Computed values

When monoclinic HfO2 [P21/c] is calculated with CHGNet 0.3.0 (machine-learned potential), the conventional cell volume (Z = 4) is 140.5 Å³ and the volume per atom is 11.71 Å³. We ran PBEsol on NbS [P6̄m2] and found that its conventional cell volume is 30.29 Å³ and its number of formula units Z is 1. We ran PBE on Gd2ScB6 [P6/mmm] and found that its conventional cell volume is 104.2 Å³ and its number of formula units Z is 1. We ran revPBE+D3(BJ) on CdZn₃O₄ [Pm] and found that its conventional cell volume is 105.6 Å³ and its number of formula units Z is 1. We ran r²SCAN on Lu2RuP [Amm2] and found that its conventional cell volume (8 atoms) is 155.2 Å³ and its volume per atom is 19.40 Å³. When K2CdSiS3Te [Cm] is calculated with r²SCAN, the conventional cell volume is 459.8 Å³ and the number of formula units Z is 2. We ran PBE+D3(BJ) on WSeTe [P6₃mc] and found that its conventional cell volume (Z = 2) is 131.5 Å³. We ran PBE on Ca₄Cu₃O₇ [Immm] and found that its conventional cell volume is 346.1 Å³ and its number of atoms in the cell is 28. When RuPt [R3̄m] is calculated with OFR2, the conventional cell volume (hexagonal axes, 6 atoms) is 85.38 Å³. We ran PET-OMAD-S (machine-learned potential) on In2AgSn2 [P-3m1] and found that its conventional cell volume (Z = 1) is 129.4 Å³. We ran PBE on WC-type TaC [P6̄m2] and found that its conventional cell volume (Z = 1) is 23.25 Å³. When Ga [R3̄m] is calculated with r²SCAN, the conventional cell volume (hexagonal axes, 3 atoms) is 55.50 Å³. When CuAgGe₂P₂S₂ [Pm] is calculated with PBEsol, the conventional cell volume (8 atoms) is 158.4 Å³ and the volume per atom is 19.80 Å³. We ran PET-OMat-S (machine-learned potential) on Ba₂TiSnO₆ [P4/mmm] and found that its conventional cell volume is 139.1 Å³ and its number of atoms in the cell is 10. We ran OFR2 on Pt₂CoGa [I4/mmm] and found that its conventional cell volume (8 atoms) is 109.9 Å³. We ran PBE on WZ AlAs and found that its conventional cell volume is 94.16 Å³ and its number of atoms in the cell is 4. We ran PET-OMat-S (machine-learned potential) on Ta₃NbO₁₀ [P4mm] and found that its conventional cell volume is 271.3 Å³ and its number of formula units Z is 1. We ran rVV10 on CdI2-type HfS₂ and found that its conventional cell volume (Z = 1) is 68.15 Å³. We ran PET-OMat-S (machine-learned potential) on HfZrSi [P63/mmc] and found that its conventional cell volume is 112.8 Å³ and its number of formula units Z is 2. We ran rev-vdW-DF2 on SnWS₂Se₂ [P3m1] and found that its conventional cell volume (Z = 1) is 131.3 Å³. When SnGeSb₂ [R3m] is calculated with MACE-MPA-0 (machine-learned potential), the conventional cell volume (hexagonal axes) is 392.7 Å³, the number of atoms in the cell is 12 and the volume per atom is 32.72 Å³. We ran r²SCAN on TmBe₁₃ [Fm3̄c] and found that its conventional cell volume (112 atoms) is 1040 Å³. When RbNa₂Bi [Pmmn] is calculated with HSE06, the conventional cell volume (8 atoms) is 309.8 Å³. We ran r²SCAN+rVV10 on Mg₄TaNbN₆ [C2] and found that its conventional cell volume is 292.3 Å³ and its number of formula units Z is 2.